Simulation summary

2H-MoS$_{2}$ (P6$_{3}$/mmc), Pd$_{Mo}$, under the most favorable growth conditions for the defect / r²SCAN+rVV10 with HSE06 band edges / E$_{form}$ at the VBM (q = +1): 3.13 eV / E$_{form}$ at the VBM (q = 0): 3.24 eV / E$_{form}$ at the VBM (q = -1): 3.91 eV / E$_{form}$ at the VBM (q = -2): 5.23 eV / E$_{form}$ at the VBM (q = -3): 7.20 eV
F1 O3 Sc1 Te1 (Pnna), substitutional vanadium impurity at the scandium site, Wyckoff position 4d (0.07, 0.25, 0.25), growth conditions most favorable for the defect / r²SCAN with HSE06 band edges / E$_{form}$ at the VBM (q = 0): 0.94 eV / E$_{form}$ at the VBM (q = -1): 4.26 eV
defect chalcopyrite ZnGa2Te4 (I-4), interstitial H, in the growth that favours it most / r²SCAN+rVV10 with HSE06 band edges / E$_{form}$ at the VBM (q = +1): 0.95 eV / E$_{form}$ at the VBM (q = 0): 2.44 eV / E$_{form}$ at the VBM (q = -1): 2.96 eV
monoclinic La$_{2}$SiO$_{5}$, O$_{i}$, under the most favorable growth conditions for the defect / r²SCAN with HSE06 band edges / E$_{form}$ at the VBM (q = 0): 1.87 eV / E$_{form}$ at the VBM (q = -1): 5.04 eV / E$_{form}$ at the VBM (q = -2): 7.83 eV
Li2GeF6 (P42/mnm), O on F's site, site 4f at 0.28 0.28 0, in the growth that favours it most / r²SCAN with HSE06 band edges / E$_{form}$ at the VBM (q = +1): 0.25 eV / E$_{form}$ at the VBM (q = 0): 1.92 eV / E$_{form}$ at the VBM (q = -1): 6.59 eV
Bi$_{3}$AcS$_{6}$ (P2$_{1}$/m), S$_{Bi}$, 2e site at (0.34, 0.25, 0.9), most favorable growth conditions for the defect / r²SCAN+rVV10 with HSE06 band edges (remark: further charges may be stable) / E$_{form}$ at the VBM (q = +1): 1.05 eV / E$_{form}$ at the VBM (q = 0): 2.23 eV / E$_{form}$ at the VBM (q = -1): 3.26 eV
Zr$_{7}$Ba$_{2}$O$_{16}$ (R$\bar{3}$), Zr$_{Ba}$, under the most favorable growth conditions for the defect / r²SCAN with HSE06 band edges (remark: further charges may be stable) / E$_{form}$ at the VBM (q = +2): -7.76 eV / E$_{form}$ at the VBM (q = +1): -3.30 eV
CuPt-ordered Ga$_{0.5}$Al$_{0.5}$As, Si$_{Al}$, under the most favorable growth conditions for the defect / r²SCAN with HSE06 band edges / E$_{form}$ at the VBM (q = +1): -0.53 eV / E$_{form}$ at the VBM (q = 0): 1.18 eV / E$_{form}$ at the VBM (q = -1): 3.37 eV
kyanite (Al$_{2}$SiO$_{5}$), V$_{O}$, most favourable growth environment for this defect, position 2i, (x, y, z) = (0.44, 0.72, 0.94) / r²SCAN with HSE06 band edges (remark: further charges may be stable) / E$_{form}$ at the VBM (q = +2): -3.88 eV / E$_{form}$ at the VBM (q = +1): -1.21 eV / E$_{form}$ at the VBM (q = 0): 2.09 eV
ordered CdSe$_{0.25}$S$_{0.75}$ (R3m), V$_{Se}$, under the most favorable growth conditions for the defect / r²SCAN+rVV10 with HSE06 band edges (remark: further charges may be stable) / E$_{form}$ at the VBM (q = +2): -0.40 eV / E$_{form}$ at the VBM (q = +1): 0.76 eV / E$_{form}$ at the VBM (q = 0): 0.94 eV
ordered CuAlTe$_{1.5}$Se$_{0.5}$ (C2), Se$_{Te}$, growth environment most conducive to this defect, lattice site 4c (0.25, 0.74, 0.76) / r²SCAN+rVV10 with HSE06 band edges / E$_{form}$ at the VBM (q = 0): 0.05 eV / E$_{form}$ at the VBM (q = -1): 2.62 eV / E$_{form}$ at the VBM (q = -2): 4.29 eV
In$_{2}$AgPSe$_{2}$ (I$\bar{4}$m2), N$_{Se}$, under the most favorable growth conditions for the defect / r²SCAN+rVV10 with HSE06 band edges (remark: further charges may be stable) / E$_{form}$ at the VBM (q = +1): 3.98 eV / E$_{form}$ at the VBM (q = 0): 3.25 eV / E$_{form}$ at the VBM (q = -1): 3.75 eV
Rb3Ac2BiS6 (C2/m), N on S's site, site 8j at 0.23 0.34 0.71, in the growth that favours it most / r²SCAN+rVV10 with HSE06 band edges / E$_{form}$ at the VBM (q = +3): 1.56 eV / E$_{form}$ at the VBM (q = +2): 2.13 eV / E$_{form}$ at the VBM (q = 0): 3.83 eV / E$_{form}$ at the VBM (q = -1): 4.76 eV
ordered Mg$_{0.5}$Cd$_{0.5}$SiP$_{2}$ (I$\bar{4}$), In$_{Cd}$, under the most favorable growth conditions for the defect / r²SCAN with HSE06 band edges / E$_{form}$ at the VBM (q = +1): -1.18 eV / E$_{form}$ at the VBM (q = 0): 0.89 eV
ordered In$_{0.75}$Ga$_{0.25}$N (Cm), N$_{i}$, μ$_{i}$ fixed by the host's decomposition phases / r²SCAN with HSE06 band edges (remark: further charges may be stable) / E$_{form}$ at the VBM (q = +3): 1.64 eV
Mg$_{2}$Te$_{2}$O$_{7}$ (Cm), H$_{i}$, μ$_{i}$ fixed by the host's decomposition phases / r²SCAN with HSE06 band edges / E$_{form}$ at the VBM (q = +1): -1.30 eV / E$_{form}$ at the VBM (q = -1): 4.87 eV
orthorhombic SnMgN$_{2}$, Er$_{Mg}$, μ$_{i}$ fixed by the host's decomposition phases / r²SCAN with HSE06 band edges / E$_{form}$ at the VBM (q = +1): -0.82 eV / E$_{form}$ at the VBM (q = 0): 1.42 eV
ordered Hg$_{0.25}$Cd$_{0.75}$Te (P$\bar{4}$3m), F$_{Te}$, under the most favorable growth conditions for the defect / r²SCAN+rVV10 with HSE06 band edges / E$_{form}$ at the VBM (q = +1): 0.80 eV / E$_{form}$ at the VBM (q = -1): 2.39 eV
Na$_{2}$LuMoO$_{8}$P (Ibca), V$_{O}$, Wyckoff position 16f (0.24, 0.01, 0.57), at the chemical potential limit most favorable to the defect / r²SCAN with HSE06 band edges (remark: further charges may be stable) / E$_{form}$ at the VBM (q = +2): -5.35 eV / E$_{form}$ at the VBM (q = 0): 1.82 eV
MgCu$_{2}$O$_{4}$ (I4$_{1}$/a), H$_{i}$, μ$_{i}$ fixed by the host's decomposition phases / r²SCAN with HSE06 band edges / E$_{form}$ at the VBM (q = +1): -0.73 eV / E$_{form}$ at the VBM (q = 0): 1.27 eV
ordered Ga$_{0.5}$Al$_{1.5}$O$_{3}$ (R$\bar{3}$), Si$_{Al}$, growth environment most conducive to this defect, lattice site 6c (0, 0, 0.32) / r²SCAN with HSE06 band edges / E$_{form}$ at the VBM (q = +1): -2.73 eV / E$_{form}$ at the VBM (q = -1): 10.12 eV
Ca$_{3}$SbBO$_{3}$ (P6$_{3}$/mmc), H$_{i}$, under the most favorable growth conditions for the defect / r²SCAN with HSE06 band edges / E$_{form}$ at the VBM (q = +1): 0.60 eV / E$_{form}$ at the VBM (q = 0): 1.68 eV / E$_{form}$ at the VBM (q = -1): 2.91 eV
diamond-cubic Ge, Cu$_{i}$, under the most favorable growth conditions for the defect / r²SCAN with HSE06 band edges / E$_{form}$ at the VBM (q = +1): 1.63 eV / E$_{form}$ at the VBM (q = 0): 2.39 eV
WCa$_{3}$O$_{6}$ (P2$_{1}$/c), La$_{Ca}$, 4e site at (0.23, 0.06, 0.74), most favorable growth conditions for the defect / r²SCAN with HSE06 band edges (remark: further charges may be stable) / E$_{form}$ at the VBM (q = +1): -3.65 eV / E$_{form}$ at the VBM (q = 0): 0.29 eV